Computed values

When C7 Si6 Ti1 in R3m is calculated with DFT-r2SCAN, the lowest ω_opt(Γ) (< 0 if imaginary) is 75.03 1/cm, the lattice thermal conductivity at 300 K, averaged over x, y and z is 150.7 W m⁻¹ K⁻¹, the lattice thermal conductivity perpendicular to the c axis at 300 K is 202.1 W m⁻¹ K⁻¹, the c-axis κ_lat at 300 K is 48.02 W m⁻¹ K⁻¹ and the direction-averaged lattice contribution to the thermal conductivity at 300 K with every element isotopically pure is 172.3 W m⁻¹ K⁻¹.

When a Sb dopant on a Si site (Sb_Si) in Ag2 Be1 S4 Si1 in I-4 (1 in 5) is calculated with HISS (remark: doubtful), the calculated maximum gap around the Fermi energy is 1.301 eV.

When C1 N3 Y8 in R-3m is calculated with DFT-r2SCAN, the largest local moment is 0.16 μB, the saturation magnetisation μ_0M_s is 0.00 T, the magnitude of the spin polarisation of the Fermi-level density of states is 0.00 % and the FM stabilisation energy against the most favourable competing order is -8 meV per magnetic atom.

When Cr1 Mg6 O8 Zn1 in P4/mmm is calculated with r²SCAN+U, the zinc 3d density of states at the Fermi energy per eV per zinc atom is 0.00, the chromium 3d density of states at the Fermi energy per eV per chromium atom is 0.60 and the oxygen 2p density of states at the Fermi energy per eV per oxygen atom is 0.020.

We ran DFT-r2SCAN on Te substituting for Se (site 2 of 6) in Cd4SiSe6 in Cc (1 in 24) and found that its a is 13.01 Å, its lattice parameter b is 7.443 Å, its c-axis lattice parameter is 13.04 Å, its avg. dopant–NN distance is 2.488 Å and its change in cell volume per atom is 0.968 %.

We ran PBEsol+DMFT on Co4 Ni4 Pd4 Pt1 in I4/m and found that its largest lasting magnetic moment of any d shell in the paramagnetic regime is 1.637 μB and its highest instantaneous on-site magnetic moment of the d electrons is 1.892 μB.

We ran r²SCAN+rVV10 on the neutral Bi vacancy (V_Bi) in Bi1 Na1 S2 in P41212 and found that its vacancy-induced change in total magnetic moment is 0.00 μB.

When Br3 Ge1 Rb1 in R3m is calculated with r²SCAN+rVV10, the E above hull is 20 meV atom⁻¹, the cohesive energy is 3.04 eV per atom and the ρ is 3.93 g/cm³.